Simulation summary

Q: What does DFT-PBEsol give for Ga1 Ge1 H1 Sr1 (P3m1)?
A: The volume is 19 Å³/atom.

Q: What does DFT-r2SCAN give for N5 Th3 Y1 (P3m1)?
A: The volume is 17 Å³/atom.